Simulation summary

crystal & space group & system & method & remark & result & lab value \\
\hline
Na2CdSnCl6 & #146 & - & G0W0+BSE & - & binding energy of the lowest direct exciton 0.762 eV; energy of the lowest bright exciton 4.500 eV; refractive index at 589 nm with excitons 1.938 & - \\
AlSiO3 & #162 & - & HSE06+BSE & doubtful: the reference from which the result counts may be unsound & binding energy of the lowest direct exciton 1.241 eV & - \\
scheelite-type BaMoO4 & I41/a & - & G0W0+BSE & - & binding energy of the lowest direct exciton 2.018 eV; energy of the lowest bright exciton 5.067 eV; refractive index at 589 nm with excitons 1.865 & - \\
magnesium pyroarsenate (Mg2As2O7) & #2 & keeping the Mg2V2O7 lattice & HSE06+BSE & - & binding energy of the lowest direct exciton 1.200 eV; energy of the lowest bright exciton 3.819 eV; refractive index at 589 nm with excitons 1.819 & - \\
Cs2SrCdCl6 & #225 & - & HSE06+BSE & - & binding energy of the lowest direct exciton 0.909 eV; refractive index at 589 nm with excitons 1.816 & - \\
Ruddlesden-Popper strontium orthotitanate & #139 & sheared by +2.25% between the [001] and [110] axes & HSE06+BSE & - & binding energy of the lowest direct exciton 0.495 eV; refractive index at 589 nm with excitons 2.247 & - \\
α-quartz SiO2 & P3221 & +0.5% uniaxial strain along [0001] & HSE06+BSE & - & binding energy of the lowest direct exciton 1.152 eV; refractive index at 589 nm with excitons 1.600 & unstrained SiO2 (quartz, P3121): refractive index 1.553 (at 589.3 nm, 293 K); unstrained SiO2 (α-quartz, P3121): exciton binding energy 0.6 eV (single crystal, approximate, absorption edge minus first exciton peak) \\
CsHTe & #11 & - & HSE06+BSE & - & binding energy of the lowest direct exciton 1.273 eV & - \\
CsGeSbI6 & #149 & - & G0W0+BSE & - & binding energy of the lowest direct exciton 0.793 eV; energy of the lowest bright exciton 3.093 eV; refractive index at 589 nm with excitons 2.431 & - \\
calcium pyrovanadate (Ca2V2O7) & #12 & - & HSE06+BSE & - & binding energy of the lowest direct exciton 2.259 eV; energy of the lowest bright exciton 3.116 eV; refractive index at 589 nm with excitons 1.985 & - \\
AgSnGaF6 & #149 & (11-20) plane strained biaxially by -3% & HSE06+BSE & - & binding energy of the lowest direct exciton 1.609 eV & - \\
zirconium oxide (ZrO2) & #29 & (010) plane strained biaxially by -3% & HSE06+BSE & - & binding energy of the lowest direct exciton 0.552 eV; energy of the lowest bright exciton 5.301 eV; refractive index at 589 nm with excitons 2.349 & unstrained ZrO2 (phase not stated): refractive index 2.1 (at 633 nm) \\
ScNbO4 & Cmc21 & - & HSE06+BSE & - & binding energy of the lowest direct exciton 0.543 eV; refractive index at 589 nm with excitons 2.292 & - \\
RbK2LaBr6 & #146 & - & HSE06+BSE & doubtful & binding energy of the lowest direct exciton 2.024 eV; energy of the lowest bright exciton 3.902 eV; refractive index at 589 nm with excitons 1.789 & - \\
RbNa2BN2 & #139 & keeping the KNa2BN2 lattice & HSE06+BSE & - & binding energy of the lowest direct exciton 0.799 eV; refractive index at 589 nm with excitons 1.950 & - \\
ilmenite-type CuVO3 & #148 & - & HSE06+BSE & - & binding energy of the lowest direct exciton 0.153 eV; energy of the lowest bright exciton 1.635 eV; onset of strong absorption (10 per μm) 1.533 eV & - \\
GeHBr3 & #173 & - & HSE06+BSE & - & binding energy of the lowest direct exciton 1.730 eV; energy of the lowest bright exciton 3.256 eV; refractive index at 589 nm with excitons 1.940 & - \\
Li7TaO6 & #146 & (11-20) plane strained biaxially by -0.75% & HSE06+BSE & - & binding energy of the lowest direct exciton 1.901 eV; energy of the lowest bright exciton 4.824 eV; refractive index at 589 nm with excitons 1.953 & - \\